First-principles data

Calculations on a (010)-oriented surface of orthorhombic O7 P2 V1 (space group Fdd2, orthorhombic) (O-terminated, with P beneath) with r2SCAN+U yield a calculated gap at face of 2.04 eV. Calculations on a (10-2)-oriented surface of monoclinic Ca1 F10 Ti2 (space group C2, monoclinic) (F-terminated, with F and CaTi2F6 beneath) with DFT (r2SCAN) yield a calculated gap at face of 4.15 eV. With r2SCAN+U, we obtain for the (010) surface of monoclinic WO2 (space group P21/c) (ending in O over O and W) a calculated gap at face of 0.80 eV. Calculations on a (0001)-oriented surface of rhombohedral In2 Mg1 N2 (space group R-3m, rhombohedral) (In-terminated, with N beneath) with DFT (r2SCAN) yield a calculated gap at face of 0.00 eV.